First-principles data

[DFT-PBEsol] InSn2 intermetallic, (001)-cut slab, about 7 Å thick, with Pb for the outermost Sn (remark: doubtful): density of states within about 0.2 eV of the Fermi level = 0.576 states/eV per atom
[LDA (VWN)] LaGe3 (space group P63/mmc), on the lattice of EuGe3 (remark: doubtful): density of states within about 0.2 eV of the Fermi level = 0.371 states/eV per atom